Simulation summary

Within PET-OMAD-S+D3(BJ) (machine-learned potential), AlB7N8 (Cm) is found to have a volume of the conventional unit cell (32 atoms) of 304.6 Å³.

GeSnBr₂I₂ (R3m) was studied in rev-vdW-DF2, where its volume of the conventional unit cell (hexagonal axes) equals 625.5 Å³ and its number of atoms in the cell equals 18.

Within PET-OMAD-S (machine-learned potential), In₅GaSb₅As (P3m1) is found to have a volume of the conventional unit cell of 390.1 Å³, a number of formula units Z of 1 and a volume per atom of 32.51 Å³.

Within r²SCAN, YAuCuIn (Imm2) is found to have a volume of the conventional unit cell (Z = 2) of 156.6 Å³.

Within LAK, LiLuNiSn (F-43m) is found to have a volume of the conventional unit cell (Z = 4) of 276.1 Å³ and a volume per atom of 17.26 Å³.

Within r²SCAN, LaOsPO (P4/nmm) is found to have a volume of the conventional unit cell (Z = 2) of 140.0 Å³ and a volume per atom of 17.50 Å³.

SnGeO4 (Cmmm) was studied in r²SCAN, where its volume of the conventional unit cell equals 128.6 Å³ and its number of formula units Z equals 2.

elpasolite Cs2LiYCl6 (Fm-3m) was studied in PET-OMat-S (machine-learned potential), where its volume of the conventional unit cell (Z = 4) equals 1197 Å³.

Ta₃Mo₃N₄ (P4mm) was studied in r²SCAN, where its volume of the conventional unit cell (10 atoms) equals 115.7 Å³.

Within r²SCAN, Cs₄TeSeS₄ (Cm) is found to have a volume of the conventional unit cell of 731.6 Å³ and a number of atoms in the cell of 20.

SO₂ (P1) was studied in rev-vdW-DF2, where its volume of the conventional unit cell (Z = 2) equals 106.7 Å³.

Cd₃CaO₄ (Cmmm) was studied in r²SCAN, where its volume of the conventional unit cell (16 atoms) equals 213.1 Å³.

Zr₃MoW₂Si₃ (Amm2) was studied in HSE, where its volume of the conventional unit cell equals 299.2 Å³ and its number of atoms in the cell equals 18.

Within MACE-MPA-0 (machine-learned potential), Hf4Ti4Si5 (Cmmm) (remark: doubtful: it relaxed to a cell whose proportions differ from the given one's by over 8%) is found to have a volume of the conventional unit cell (26 atoms) of 475.6 Å³ and a volume per atom of 18.29 Å³.

Ti₄RuFe₃ (I4/mmm) was studied in vdW-DF3-opt1, where its volume of the conventional unit cell (Z = 4) equals 413.9 Å³ and its volume per atom equals 12.93 Å³.

Within r2SCAN+rVV10, Cu₂HgSn₂O₄ (C2/m) is found to have a volume of the conventional unit cell of 1920 Å³ and a number of atoms in the cell of 144.

L10 VIr was studied in r²SCAN, where its volume of the conventional unit cell equals 27.44 Å³ and its number of atoms in the cell equals 2.

BaFe2Se3 (Pnma) was studied in HSEsol, where its volume of the conventional unit cell (Z = 4) equals 592.6 Å³.

LiZn6IO4F12 (Pmmm) was studied in r2SCAN+rVV10, where its volume of the conventional unit cell (Z = 1) equals 271.9 Å³.

cubic AuCaBi was studied in vdW-DF-cx, where its volume of the conventional unit cell equals 329.4 Å³ and its number of atoms in the cell equals 12.

Within MEAM (force field), Pd₃Fe (I4/mmm) is found to have a volume of the conventional unit cell of 113.9 Å³ and a number of formula units Z of 2.

ZrTa₈Nb₂ (C2/m) was studied in GGA-PBEsol, where its volume of the conventional unit cell (22 atoms) equals 395.7 Å³ and its volume per atom equals 17.99 Å³.

Cr (Im-3m) was studied in optB88-vdW (remark: doubtful), where its volume of the conventional unit cell (2 atoms) equals 22.99 Å³.

Within MACE-MPA-0 (machine-learned potential), Ta₃Co₃Ge₂Si (P6̄) is found to have a volume of the conventional unit cell of 124.3 Å³, a number of atoms in the cell of 9 and a volume per atom of 13.81 Å³.